First-principles data

* ordered Sn$_{0.75}$Ge$_{0.25}$Te in R3m, p-type transport: r²SCAN + SOC (remark: The undoped crystal's own electrons and holes change the coefficient by 10 μV/K or more up to 10¹⁸ per cm³ at 300 K, up to 10¹⁹ at 600 K and up to 10¹⁹ at 900 K, and the second set's often at heavier doping and lower temperature too. Those values hang on the gap, and on giving electrons and holes the same relaxation time. r2SCAN usually makes a gap too narrow. HSE06 gives these bands a gap of 0.17 eV) thermoelectric power (TEP) at room temperature with doping of 1e+18 per cubic centimetre 222 μV/K, thermoelectric power (TEP) at room temperature with doping of 1e+19 per cubic centimetre 107 μV/K, thermoelectric power (TEP) at room temperature with doping of 1e+20 per cubic centimetre 101 μV/K, thermoelectric power (TEP) at room temperature with doping of 1e+21 per cubic centimetre 31 μV/K
* orthorhombic SrPbO3 in Pnma, holes: r²SCAN + SOC (remark: The undoped crystal's own electrons and holes change the coefficient by 10 μV/K or more up to 10¹⁹ per cm³ at 900 K, and the second set's often at heavier doping and lower temperature too. Those values hang on the gap, and on giving electrons and holes the same relaxation time. r2SCAN usually makes a gap too narrow) thermoelectric power (TEP) at room temperature with doping of 1e+18 per cubic centimetre 666 μV/K, thermoelectric power (TEP) at room temperature with doping of 1e+19 per cubic centimetre 468 μV/K, thermoelectric power (TEP) at room temperature with doping of 1e+20 per cubic centimetre 278 μV/K, thermoelectric power (TEP) at room temperature with doping of 1e+21 per cubic centimetre 110 μV/K
* BaNbVO6 in P3, electrons: HSE06 + SOC (remark: The electrons are so heavy that they may hop rather than move in bands, which the calculation assumes) thermoelectric power (TEP) at room temperature with doping of 1e+18 per cubic centimetre -788 μV/K, thermoelectric power (TEP) at room temperature with doping of 1e+19 per cubic centimetre -590 μV/K, thermoelectric power (TEP) at room temperature with doping of 1e+20 per cubic centimetre -392 μV/K, thermoelectric power (TEP) at room temperature with doping of 1e+21 per cubic centimetre -198 μV/K
* zinc hexafluoroarsenate (Zn(AsF$_6$)$_2$) in P$\bar{1}$, conduction electrons: r²SCAN + SOC thermoelectric power (TEP) at room temperature with doping of 1e+18 per cubic centimetre -459 μV/K, thermoelectric power (TEP) at room temperature with doping of 1e+19 per cubic centimetre -265 μV/K, thermoelectric power (TEP) at room temperature with doping of 1e+20 per cubic centimetre -101 μV/K, thermoelectric power (TEP) at room temperature with doping of 1e+21 per cubic centimetre -24 μV/K
* Ba$_2$InO$_3$F in P4/nmm, conduction electrons: HSE06 + SOC thermoelectric power (TEP) at room temperature with doping of 1e+18 per cubic centimetre -374 μV/K, thermoelectric power (TEP) at room temperature with doping of 1e+19 per cubic centimetre -187 μV/K, thermoelectric power (TEP) at room temperature with doping of 1e+20 per cubic centimetre -57 μV/K
* Ge(SO3)2 in P21/c, holes: r²SCAN + SOC (remark: The holes are so heavy that they may hop rather than move in bands, which the calculation assumes) thermoelectric power (TEP) at room temperature with doping of 1e+18 per cubic centimetre 812 μV/K, thermoelectric power (TEP) at room temperature with doping of 1e+19 per cubic centimetre 613 μV/K, thermoelectric power (TEP) at room temperature with doping of 1e+20 per cubic centimetre 415 μV/K, thermoelectric power (TEP) at room temperature with doping of 1e+21 per cubic centimetre 218 μV/K
* 1:2 ordered perovskite barium calcium tantalate, conduction electrons: HSE06 + SOC thermoelectric power (TEP) at room temperature with doping of 1e+18 per cubic centimetre -463 μV/K, thermoelectric power (TEP) at room temperature with doping of 1e+19 per cubic centimetre -272 μV/K, thermoelectric power (TEP) at room temperature with doping of 1e+20 per cubic centimetre -132 μV/K, thermoelectric power (TEP) at room temperature with doping of 1e+21 per cubic centimetre -72 μV/K
* TiNbSbO6 in P-1, electrons: HSE06 + SOC thermoelectric power (TEP) at room temperature with doping of 1e+18 per cubic centimetre -763 μV/K, thermoelectric power (TEP) at room temperature with doping of 1e+19 per cubic centimetre -565 μV/K, thermoelectric power (TEP) at room temperature with doping of 1e+20 per cubic centimetre -367 μV/K, thermoelectric power (TEP) at room temperature with doping of 1e+21 per cubic centimetre -174 μV/K
* Li3RhH4 in Cmcm, holes: r²SCAN + SOC (remark: The undoped crystal's own electrons and holes change the coefficient by 10 μV/K or more up to 10¹⁹ per cm³ at 600 K and up to 10²⁰ at 900 K, and the second set's often at heavier doping and lower temperature too. Those values, of which some even have their sign reversed, hang on the gap, and on giving electrons and holes the same relaxation time. r2SCAN usually makes a gap too narrow. HSE06 gives these bands a gap of 1.00 eV) thermoelectric power (TEP) at room temperature with doping of 1e+18 per cubic centimetre 676 μV/K, thermoelectric power (TEP) at room temperature with doping of 1e+19 per cubic centimetre 478 μV/K, thermoelectric power (TEP) at room temperature with doping of 1e+20 per cubic centimetre 281 μV/K, thermoelectric power (TEP) at room temperature with doping of 1e+21 per cubic centimetre 93 μV/K
* CaSiF6 (calcium silicofluoride) in Fm-3m, no. 225, positive charge carriers (holes): r²SCAN + SOC (remark: The holes are so heavy that they may hop rather than move in bands, which the calculation assumes) thermoelectric power (TEP) at room temperature with doping of 1e+18 per cubic centimetre 846 μV/K, thermoelectric power (TEP) at room temperature with doping of 1e+19 per cubic centimetre 648 μV/K, thermoelectric power (TEP) at room temperature with doping of 1e+20 per cubic centimetre 450 μV/K, thermoelectric power (TEP) at room temperature with doping of 1e+21 per cubic centimetre 251 μV/K
* Rb3Er(PO4)2 in P-3m1, electrons: HSE06 thermoelectric power (TEP) at room temperature with doping of 1e+18 per cubic centimetre -392 μV/K, thermoelectric power (TEP) at room temperature with doping of 1e+19 per cubic centimetre -202 μV/K, thermoelectric power (TEP) at room temperature with doping of 1e+20 per cubic centimetre -62 μV/K
* Ba$_2$ZnAs$_2$ in Ibam, conduction electrons: HSE06 + SOC thermoelectric power (TEP) at room temperature with doping of 1e+18 per cubic centimetre -424 μV/K, thermoelectric power (TEP) at room temperature with doping of 1e+19 per cubic centimetre -232 μV/K, thermoelectric power (TEP) at room temperature with doping of 1e+20 per cubic centimetre -93 μV/K, thermoelectric power (TEP) at room temperature with doping of 1e+21 per cubic centimetre -52 μV/K
* SiPN3 in P21, holes: r²SCAN + SOC thermoelectric power (TEP) at room temperature with doping of 1e+18 per cubic centimetre 664 μV/K, thermoelectric power (TEP) at room temperature with doping of 1e+19 per cubic centimetre 466 μV/K, thermoelectric power (TEP) at room temperature with doping of 1e+20 per cubic centimetre 274 μV/K, thermoelectric power (TEP) at room temperature with doping of 1e+21 per cubic centimetre 115 μV/K
* LaBiF$_6$ in Amm2, conduction electrons: r²SCAN + SOC thermoelectric power (TEP) at room temperature with doping of 1e+18 per cubic centimetre -596 μV/K, thermoelectric power (TEP) at room temperature with doping of 1e+19 per cubic centimetre -399 μV/K, thermoelectric power (TEP) at room temperature with doping of 1e+20 per cubic centimetre -208 μV/K, thermoelectric power (TEP) at room temperature with doping of 1e+21 per cubic centimetre -57 μV/K
* YAG (yttrium aluminum garnet) in Ia$\bar{3}$d, p-type transport: r²SCAN + SOC thermoelectric power (TEP) at room temperature with doping of 1e+18 per cubic centimetre 683 μV/K, thermoelectric power (TEP) at room temperature with doping of 1e+19 per cubic centimetre 485 μV/K, thermoelectric power (TEP) at room temperature with doping of 1e+20 per cubic centimetre 291 μV/K, thermoelectric power (TEP) at room temperature with doping of 1e+21 per cubic centimetre 116 μV/K
* cubic yttrium oxyfluoride in F$\bar{4}$3m, p-type transport: r²SCAN + SOC thermoelectric power (TEP) at room temperature with doping of 1e+18 per cubic centimetre 874 μV/K, thermoelectric power (TEP) at room temperature with doping of 1e+19 per cubic centimetre 676 μV/K, thermoelectric power (TEP) at room temperature with doping of 1e+20 per cubic centimetre 478 μV/K, thermoelectric power (TEP) at room temperature with doping of 1e+21 per cubic centimetre 286 μV/K
* Ca$_2$ZrTiGe$_2$O$_{10}$ in P$\bar{1}$, p-type transport: r²SCAN + SOC thermoelectric power (TEP) at room temperature with doping of 1e+18 per cubic centimetre 677 μV/K, thermoelectric power (TEP) at room temperature with doping of 1e+19 per cubic centimetre 479 μV/K, thermoelectric power (TEP) at room temperature with doping of 1e+20 per cubic centimetre 283 μV/K, thermoelectric power (TEP) at room temperature with doping of 1e+21 per cubic centimetre 111 μV/K
* Mg$_2$Cd$_2$Te$_3$Se in C2, conduction electrons: r²SCAN + SOC thermoelectric power (TEP) at room temperature with doping of 1e+18 per cubic centimetre -267 μV/K, thermoelectric power (TEP) at room temperature with doping of 1e+19 per cubic centimetre -102 μV/K, thermoelectric power (TEP) at room temperature with doping of 1e+20 per cubic centimetre -27 μV/K
* Rb$_2$Pd(NO$_2$)$_2$Cl$_2$ in Cmce, p-type transport: HSE06 + SOC thermoelectric power (TEP) at room temperature with doping of 1e+18 per cubic centimetre 693 μV/K, thermoelectric power (TEP) at room temperature with doping of 1e+19 per cubic centimetre 495 μV/K, thermoelectric power (TEP) at room temperature with doping of 1e+20 per cubic centimetre 296 μV/K, thermoelectric power (TEP) at room temperature with doping of 1e+21 per cubic centimetre 97 μV/K
* BaGaH$_5$ in P2$_1$, p-type transport: HSE06 + SOC thermoelectric power (TEP) at room temperature with doping of 1e+18 per cubic centimetre 484 μV/K, thermoelectric power (TEP) at room temperature with doping of 1e+19 per cubic centimetre 289 μV/K, thermoelectric power (TEP) at room temperature with doping of 1e+20 per cubic centimetre 117 μV/K, thermoelectric power (TEP) at room temperature with doping of 1e+21 per cubic centimetre 36 μV/K
* W$_3$MoTe$_2$Se$_6$ in P$\bar{6}$m2, p-type transport: r²SCAN + SOC (remark: The undoped crystal's own electrons and holes change the coefficient by 10 μV/K or more up to 10¹⁸ per cm³ at 600 K and up to 10¹⁹ at 900 K, and the second set's often at heavier doping and lower temperature too. Those values, of which some even have their sign reversed, hang on the gap, and on giving electrons and holes the same relaxation time. r2SCAN usually makes a gap too narrow. HSE06 gives these bands a gap of 1.08 eV) thermoelectric power (TEP) at room temperature with doping of 1e+18 per cubic centimetre 604 μV/K, thermoelectric power (TEP) at room temperature with doping of 1e+19 per cubic centimetre 406 μV/K, thermoelectric power (TEP) at room temperature with doping of 1e+20 per cubic centimetre 206 μV/K, thermoelectric power (TEP) at room temperature with doping of 1e+21 per cubic centimetre 31 μV/K
* Y$_2$Si$_3$O$_3$N$_4$ in P$\bar{4}$2$_1$m, conduction electrons: r²SCAN + SOC thermoelectric power (TEP) at room temperature with doping of 1e+18 per cubic centimetre -450 μV/K, thermoelectric power (TEP) at room temperature with doping of 1e+19 per cubic centimetre -256 μV/K, thermoelectric power (TEP) at room temperature with doping of 1e+20 per cubic centimetre -95 μV/K, thermoelectric power (TEP) at room temperature with doping of 1e+21 per cubic centimetre -23 μV/K
* HoP5 in P21/m, electrons: r²SCAN + SOC (remark: The undoped crystal's own electrons and holes change the coefficient by 10 μV/K or more up to 10¹⁹ per cm³ at 600 K and up to 10¹⁹ at 900 K, and the second set's often at heavier doping and lower temperature too. Those values hang on the gap, and on giving electrons and holes the same relaxation time. r2SCAN usually makes a gap too narrow. In the DFT code and without spin-orbit coupling, HSE06 gives these bands a gap of 0.67 eV) thermoelectric power (TEP) at room temperature with doping of 1e+18 per cubic centimetre -434 μV/K, thermoelectric power (TEP) at room temperature with doping of 1e+19 per cubic centimetre -240 μV/K, thermoelectric power (TEP) at room temperature with doping of 1e+20 per cubic centimetre -76 μV/K
* Ni2In-type strontium fluoride, p-type transport: HSE06 + SOC thermoelectric power (TEP) at room temperature with doping of 1e+18 per cubic centimetre 689 μV/K, thermoelectric power (TEP) at room temperature with doping of 1e+19 per cubic centimetre 491 μV/K, thermoelectric power (TEP) at room temperature with doping of 1e+20 per cubic centimetre 297 μV/K, thermoelectric power (TEP) at room temperature with doping of 1e+21 per cubic centimetre 134 μV/K